Simulation summary

We ran HSE06 on ZnSi₂C₂ [R-3m] and found that its energy of formation is 0.12 eV per atom.

We ran r2SCAN on YbCr2Si2 [I4/mmm] and found that its magnetisation is 0.044 T and its spin polarisation at Fermi level is -61 %.

When NaZnInCl₄ [P2₁/m] is calculated with r2SCAN+rVV10, the energy of formation is -1.49 eV per atom.

When ordered Cs₀.₅Rb₀.₅Bi [P2₁2₁2₁] (start: HSE06) is calculated with GW (G0W0 from HSE06), the computed band gap is 1.01 eV.

When the point defect V_Ti in TiS₂ (titanium disulfide) [R-3m] (in the growth that favours it most) is calculated with r2SCAN+rVV10 with HSE06 band edges (remark: further charges may be stable), the formation energy with Fermi level at valence band top (charge +2) is 2.28 eV, the formation energy with Fermi level at valence band top (charge +1) is 2.88 eV, the formation energy with Fermi level at valence band top (charge 0) is 2.40 eV, the formation energy with Fermi level at valence band top (charge -1) is 3.24 eV, the formation energy with Fermi level at valence band top (charge -2) is 3.26 eV and the formation energy with Fermi level at valence band top (charge -4) is 4.37 eV.

When ZnS (zinc sulphide) [P6₃mc] is calculated with r2SCAN, the electrons per atom (filled shells, Zn 3d) is 10, the band centre from the valence band top (filled shells, Zn 3d) is -6.13 eV, the electrons per atom (filled shells, S 3p) is 5.2 and the band centre from the valence band top (filled shells, S 3p) is -2.62 eV.

We ran r2SCAN on Y2NiPd3Al4 [P-4m2] and found that its colour CIELAB (L*) is 82, its colour CIELAB (a*) is -1, its colour CIELAB (b*) is 14 and its colour CIELAB (C*) is 14.

We ran r2SCAN on IrPd₂Ge₄ [P-1] (+1% uniaxial strain along [001]) and found that its density of states within about 0.2 eV of the Fermi level is 0.312 states/eV per atom, its energy relative to the unstrained cell is 0.913 meV/atom and its uniaxial stress, positive in tension is 1.427 GPa.

When YCo₂GeC [Cmcm] is calculated with r2SCAN, the bulk modulus is 152 GPa.

We ran r2SCAN on Fe₂CoSi [P4mm] and found that its mean interband ε2 from 800 to 2500 nm is 32.

When F vacancy in Ba2Y(CO3)2F3 [Pbcn] (site 4c at 0 0.1 0.25, in the growth that favours it most) is calculated with r2SCAN with HSE06 band edges (remark: further charges may be stable), the formation energy with Fermi level in mid gap is 1.00 eV.

We ran r2SCAN on K₂SrCeF₈ [I-4m2] and found that its volume is 16.4 Å³ per atom.

When the (201) surface of W2Ga5 [P4/mbm] (ending in half a plane of Ga over WGa) is calculated with r2SCAN, the surface energy is 1.29 J/m².

When Ba3InBi3 [Pnma] is calculated with r2SCAN+rVV10, the field gradient Vzz (In) is -3.04 ×10²¹ V/m², the field gradient's asymmetry (In) is 0.84, the quadrupole coupling size (In) is 56.7 MHz and the highest NQR line (In) is 8.89 MHz.

We ran r2SCAN on Ca4BiAsO [I4mm] and found that its largest shear thickness coupling k2 is 1.8 %, its largest clamped film e31f is 0.26 C/m² and its largest harvesting figure is 0.42 GPa.

When the point defect Hᵢ in NaZnP [P4/nmm] is calculated with r2SCAN with HSE06 band edges, the transition level above valence band (+1/-1) is 0.95 eV and the transition level below conduction band (+1/-1) is 0.81 eV.